compound	space group	system	functional	initial-state BE shift [eV]
Ca3 Cu1 O6 Rh1	C2/c	O 1s core level, reference: IrO2, in space group 136	r2SCAN	-2.07